compound; space group; system; method; result
film of Re (0001) on Co2Si (001); -; -; r²SCAN+rVV10; "work of separation per unit area 4.98 J m⁻²; shortest distance across the interface 2.41 Å; contact potential difference V_CPD 0.311 eV"
BrCl3Cs2Hg; Immm, #71; -; r²SCAN+rVV10; "absolute value of eQV_zz/h at the bromine nucleus 237 MHz; Br NQR frequency ν_NQR (highest line) 118 MHz"
CMgScSnTi; Pmmm, #47; +0.75% strain applied along the [010] axis; r²SCAN; lowest Γ-point phonon frequency excluding acoustic modes (imaginary reported as negative) 124.2 1/cm
C10H4F2; P21/c, #14; -; r²SCAN+rVV10; "elastic stiffness C44 6.5 GPa; elastic stiffness C55 3.4 GPa; elastic stiffness C66 8.0 GPa; elastic stiffness C15 -0.2 GPa; elastic stiffness C25 -0.3 GPa; elastic stiffness C35 0.8 GPa"
CuNbSi; P4/nmm, #129; (001) face; r²SCAN; surface energy γ 2.2 J m⁻²
Sr2PdPtAl4; Amm2; -; r²SCAN; density of states at the Fermi energy including spin-orbit interaction 0.44 per eV per atom
Ba2CaO6Pd; Fm-3m, #225; -; r²SCAN; net spin moment 0.2 μB per atom
GaSe2Y; R-3m, #166; -; r²SCAN+rVV10; "electric field gradient Vzz at Se 2.55 ×10²¹ V/m²; EFG asymmetry (Se) 0.00"
Ru5Y6Zn; Immm, #71; -; r²SCAN; "mean Bader effective charge QB of Y 1.50 e; mean Bader effective charge QB of Ru -1.62 e; mean Bader effective charge QB of Zn -0.92 e"
Na2(NH3)8P3H3; P21/m; -; r²SCAN+rVV10 shifted to the HSE06 gap; "n(0) 1.75; high-frequency relative permittivity 3.05; RI at 589 nm 1.81; birefringence in the long-wavelength limit 0.170; birefringence Δn at 589 nm 0.226; Abbe's number 16"
RbTlGa2Cl8; R-3; -; r²SCAN+rVV10 shifted to the HSE06 gap; "direct absorption onset at α = 1 μm⁻¹ 6.16 eV; computed absorption onset energy minus bandgap 0.28 eV; direct absorption onset at α = 10 μm⁻¹ 6.39 eV; direct-transition absorption coefficient α(589 nm) 0.00 per μm; maximum theoretical PV efficiency for a 0.5-micrometer-thick absorber (direct absorption only) 0.0 %"
MnS5Zn4; Cm, #8; (11-4) face, MnS5Zn4 termination above MnS5Zn4, from the bulk band edges; HSE06; VBM depth below vacuum 6.7 eV